Calculated properties

When CuF3 (Im-3) is calculated with r2SCAN, the C11 is 181 GPa, the C12 is 3.0 GPa and the C44 is 28.0 GPa.